A Sn-on-Si substitution (site 1 of 3) in monocalcium silicate-walstromite (1 of 6 replaced) was studied in DFT-LDA (remark: doubtful: it includes the strain energy of another functional's geometry), where its energy of substitution equals 5.30 eV. Within r²SCAN, V2GeC (space group P63/mmc) is found to have a pressure coefficient of the highest-frequency mode of 3.1 cm-1/GPa, a Grüneisen parameter of the highest-frequency mode of 0.91, a minimum mode Grüneisen parameter for frequencies at or above 50 cm-1 of 0.88 and a K0 of 196 GPa. As measured, it has a bulk modulus of 165 GPa (MAX phase). Ir3RuFe4 (space group I4/mmm) was studied in r²SCAN, where its maximum integrated spin magnetization within an atomic sphere equals 3.31 μB and its altermagnetic stabilisation energy, min E_other − min EAM equals -118 meV per magnetic atom. A Mo-on-Ba substitution in tetragonal barium metatitanate (space group P4mm) (in the growth regime where the defect forms most readily) was studied in r2SCAN with HSE06 band edges (remark: further charges may be stable; By its imaginary polar vibration the perfect crystal would distort at 0 K, and these numbers are for the undistorted form), where its formation energy for EF in the middle of the band gap equals -0.24 eV. Zn2MgSe3 (space group Imm2) was studied in HSE, where its theoretical bandgap energy equals 2.78 eV. Within r²SCAN, AgRuY2 (space group Fm-3m) is found to have a partial DOS of Y 4d states at EF per eV and Y atom of 0.56, a partial DOS of Ru 4d states at EF per eV and Ru atom of 0.42 and a partial DOS of Ag 4d states at EF per eV and Ag atom of 0.062. Within r2SCAN+U, AlFeO3 (space group Pnma) is found to have a total magnetic moment per atom of 0.00 μB/atom. Experimentally, AlFeO3 (orthorhombic, Pna21) has a saturation moment per atom of 0.08 μB (powder, approximate, spontaneous magnetization per Fe). Rh2Ru3V3 (space group Pmmm) was studied in r²SCAN, where its electric field gradient (EFG) Vzz at rhodium nuclei equals -2.66 ×10²¹ V/m² and its asymmetry parameter of the electric field gradient at Rh equals 0.57. tetragonal SRO327(001) surface (terminated by O over Sr) was studied in r²SCAN, where its perpendicular relaxation of the outermost oxygen atoms away from the slab's central plane equals 0.00 Å. AlAgCo2 (space group P3m1) was studied in HSE, where its density of electronic states g(E) within roughly 0.2 eV on either side of the Fermi level equals 0.188 states/eV per atom, its electron spin polarization in an energy window around EF equals -5.61 % and its maximum local spin moment equals 2.342 μB. Gd5As2O10I (space group C2/m) was studied in r²SCAN, where its E_form equals -2.98 eV atom⁻¹. P-4m2 Si3Ge(112) [diamond structure (110)] on Fd-3m Ge(110) was studied in r2SCAN+rVV10 (remark: not checked against measurements), where its valence band offset Ev(Si3Ge) − Ev(Ge) equals -0.57 eV and its conduction band offset Ec(Si3Ge) − Ec(Ge) equals -0.48 eV.